With GGA-PBEsol, we obtain for ClO5YZr2 in #14 a magnetic moment of 0.00 μB per formula unit.

Calculations on AlCuNa2P2 in #115 with r²SCAN yield a net moment of 0.00 μB per formula unit.

Calculations on Cl6MnNa2Pb in #146 with r2SCAN+U+rVV10 yield a net moment of 0.00 μB/formula unit.

Calculations on Ag2Ca8Ga in #8 with r²SCAN yield a total spin moment of 0.04 μB/formula unit.

With r²SCAN, we obtain for In2Ga3As3S3 in Pmm2 a total spin moment per formula unit of 0.00 μB.

Calculations on GeMo2O8Zn2 in #185 with r²SCAN yield a total spin moment of 0.00 μB/formula unit.

Calculations on B2Cu2O6Sr in #140 with GGA-PBE (remark: not the ground state) yield a magnetic moment per formula unit of 0.05 μB.

Calculations on CoLuOP in #129 with r2SCAN+SOC (remark: another spin order may be lower) yield a total spin moment of 0.51 μB/formula unit.

With r²SCAN, we obtain for O6RuSbTl in #149 a total spin moment per formula unit of 2.03 μB.

Calculations on Co4NNi4 in #139 with HSE (remark: another spin order may be lower) yield a total spin moment of 10.72 μB per formula unit.

With r²SCAN, we obtain for K2Zn5Sb4 in I-42m a total magnetic moment of 0.00 μB/formula unit.

With r²SCAN, we obtain for Sr7V2H2O9 in Immm a total spin moment per formula unit of 0.00 μB.

With GGA-PBEsol, we obtain for Cs2O3TeW in #12 a total spin moment per formula unit of 0.00 μB.

Calculations on Sc6ZnGa3 in P21/m with r²SCAN yield a net magnetic moment of 0.00 μB per formula unit.

With GGA-PBEsol, we obtain for DyGa3Ir2 in #191 (remark: 4f moments left out) a total magnetic moment of 0.00 μB/formula unit.

With r2SCAN+U, we obtain for Mo2O13P3 in #14 (remark: the magnetic order is undecided) a magnetic moment per formula unit of 1.00 μB.